r2SCAN meta-GGA gives Ba2 Cu2 S1 [R-3m] a unit cell volume (hexagonal axes, Z = 3) of 421.2 Å³ and a volume per atom of 28.08 Å³.

DFT-LDA predicts that C9 Cs1 Ga1 Te2 [Fmmm] has a unit cell volume (Z = 8) of 1890 Å³.